Calculated properties

film of hexagonal Cd(10-11) on cubic CaO(100)
functional: r2SCAN+rVV10
shortest distance across: 2.37 Å
interface dipole: 2.04 eV

CeSiO4 (I41/amd, tetragonal), O_i, under the most favorable growth conditions for the defect
functional: r2SCAN with HSE06 band edges
formation energy with Fermi level at valence band top (charge +2): 1.30 eV
formation energy with Fermi level at valence band top (charge +1): 1.79 eV
formation energy with Fermi level at valence band top (charge 0): 2.81 eV
formation energy with Fermi level at valence band top (charge -1): 5.75 eV
formation energy with Fermi level at valence band top (charge -2): 8.49 eV

GaInNiO4 (Imma, orthorhombic)
functional: r2SCAN+U
calculated band gap: 1.84 eV

GeSiSe4 (I222)
functional: r2SCAN+rVV10
density: 4.04 g/cm³
energy above competing phases: 32 meV/atom
cohesive energy: 3.65 eV/atom

ZnLaAsO(10-11) (R-3m, rhombohedral), outermost layer Zn, subsurface As and O
functional: r²SCAN
surface energy: 0.92 J/m²

U2CuBa3S9 (Cm, monoclinic)
functional: r2SCAN+rVV10
nearest neighbours (Cu–S): 2.27 Å
nearest neighbours (U–S): 2.51 Å
nearest neighbours (Ba–S): 3.25 Å

Zn12Au7Ca2 (P-3, trigonal)
functional: r²SCAN
mean Bader basin volume (Ca): 14.1 Å³
mean Bader basin volume (Au): 25.5 Å³
mean Bader basin volume (Zn): 14.6 Å³

GeSe2 (Fdd2), Br on Se's site, site 16b at 0.09 0.23 0.09
functional: r2SCAN+rVV10 with HSE06 band edges
zero phonon line (hole capture at charge 0): 1.31 eV
relaxation energy (hole capture at charge 0): 0.77 eV
mean phonon energy (hole capture at charge 0): 12 meV
lower bound on the Huang Rhys factor (hole capture at charge 0): 66.0
classical barrier to nonradiative capture (hole capture at charge 0): 0.09 eV
emission peak if radiative (hole capture at charge 0): 0.53 eV